DFT results

crystal  symmetry  system  method  result
Br1 Cl1 Li2  P$\bar{4}$m2  P = 2 GPa  r2SCAN+D3(BJ)  static dielectric constant 4.2
ScVCo2Sb2  Pmn21  at 600 K  DFT-r2SCAN  frequency below which heat is carried in 100 nm grains (50%) 81 cm-1; frequency below which heat is carried in 100 nm grains (90%) 155 cm-1